First-principles data

r2SCAN+rVV10 gives a (210) slab of In<sub>3</sub>AlSb<sub>4</sub> in P-43m, no. 215 (terminated by half a plane of In, with Sb beneath, from the bulk band edges) a valence band maximum below the vacuum level of 4.68 eV.
r2SCAN meta-GGA gives a (111) slab of Nd<sub>3</sub>BiO<sub>6</sub> in Ia-3, no. 206 (remark: 4f levels left out) a valence band maximum below the vacuum level of 4.75 eV.
r2SCAN meta-GGA gives a (110) slab of Ag<sub>2</sub>AlBS<sub>4</sub> in I-4, no. 82 (S-terminated, with AgB beneath, from the bulk band edges) a valence band maximum below the vacuum level of 6.07 eV.
r2SCAN meta-GGA gives a (11-1) slab of Cu<sub>2</sub>HgSiSe<sub>3</sub>S in Cm, no. 8 (terminated by half a plane of Hg, with Se beneath, from the bulk band edges) a valence band maximum below the vacuum level of 4.84 eV.
r2SCAN meta-GGA predicts that a (100) slab of NaCuTa<sub>2</sub>O<sub>6</sub> in P4<sub>2</sub>/nmc, no. 137 has a valence band maximum below the vacuum level of 3.68 eV.
r2SCAN meta-GGA gives a (001) slab of Sr<sub>4</sub>GaBi in C2/c, no. 15 (12.3 Å thick layer) a valence band maximum below the vacuum level of 2.57 eV.
r2SCAN meta-GGA gives the (10-14) surface of SrCeN2 in R-3m a valence band maximum below the vacuum level of 3.08 eV.
r2SCAN meta-GGA predicts that a (010) slab of monoclinic NaSbS<sub>2</sub> has a valence band maximum below the vacuum level of 4.72 eV.
r2SCAN+rVV10 predicts that a (001) slab of Hg<sub>3</sub>CdS<sub>4</sub> in I-42m, no. 121 (terminated by half a plane of Hg, with 2 S beneath, from the bulk band edges) has a valence band maximum below the vacuum level of 5.67 eV.
HSE06 hybrid DFT predicts that a (010) slab of orthorhombic perovskite CsCaI<sub>3</sub> (terminated by half a plane of CsI, with I beneath, from the bulk band edges) has a valence band maximum below the vacuum level of 6.33 eV.
vdW-DF2 predicts that the (010) surface of InBNP in Cm (4.5 Å film) has a valence band maximum below the vacuum level of 5.05 eV.
r2SCAN meta-GGA gives a (3-10) slab of Nd<sub>4</sub>PdO<sub>7</sub> in P-1, no. 2 (O-terminated, with O, Nd<sub>3</sub>Pd<sub>2</sub>O<sub>5</sub> (out of Nd<sub>6</sub>Pd<sub>2</sub>O<sub>10</sub>), Nd, O and O beneath, from the bulk band edges) (remark: 4f levels left out) a valence band maximum below the vacuum level of 4.62 eV.